Task: estimate the MVS result for CuAuAl₂S₄ (I-4, #82).
Answer: average electron effective mass 0.25 mₑ

Q: What does r2SCAN with spin–orbit coupling give for Bi3SeS3 (P21/m) (remark: The undoped crystal's own electrons and holes change the coefficient by 10 μV/K or more up to 10²¹ per cm³ at 300 K, up to 10²¹ at 600 K and up to 10²¹ at 900 K, and the second set's often at heavier doping and lower temperature too. Those values, of which some even have their sign reversed, hang on the overlap, and on giving electrons and holes the same relaxation time. r2SCAN can close a real gap. HSE06 gives these bands no gap)?
A: The intrinsic S at room temperature (DOS scattering model) is 0 uV/K, the intrinsic S at T = 600 K (DOS scattering model) is 6 uV/K and the intrinsic S at T = 900 K (DOS scattering model) is 11 uV/K.

Q: What does r2SCAN+rVV10 give for PdBr2 (C2/c)?
A: The E above hull is 21 meV atom⁻¹, the crystal binding energy relative to isolated atoms is 2.85 eV per atom and the mass density is 5.50 g/cm^3.
Experimentally, PdBr2 (P21/c) has a cohesive energy of 2.47 eV per atom (heats of formation). Experimentally, PdBr2 (monoclinic, P21/c) has a density of 5.173 g/cm³ (289 K).

Task: estimate the r²SCAN result for Hf₃ZrCN₃ (Pmmm, #47).
Answer: formation energy from the elements -1.8 eV per atom

Task: estimate the SevenNet-0 (machine-learned potential) result for BeCdZn₂S₄ (R3m, #160).
Answer: modulus of rigidity (Hill average) 25.46 GPa, modulus of elasticity (Hill average) 67.88 GPa, elastic stiffness c11 101.9 GPa, elastic stiffness c12 51.03 GPa, elastic stiffness c13 44.33 GPa and elastic stiffness c33 129.2 GPa

Task: estimate the PET-OMAD-S+D3(BJ) (machine-learned potential) result for HfSn2S3Se3 (P3m1) (remark: without LO-TO splitting).
Answer: top zone-centre optical mode 332 cm^-1

Q: What does r2SCAN+U give for MgCoGe₂O₆ (C2/c, #15)?
A: The bulk modulus is 133 GPa.

Q: What does r²SCAN give for LuAg2ScO4 (P-3m1)?
A: The V_zz at the Ag nucleus is -19.7 ×10²¹ V/m², the EFG asymmetry (Ag) is 0.00, the V_zz at the Lu nucleus is 16.6 ×10²¹ V/m², the EFG asymmetry (Lu) is 0.00, the Lu quadrupolar coupling magnitude is 1400 MHz and the highest-frequency Lu NQR line is 300 MHz.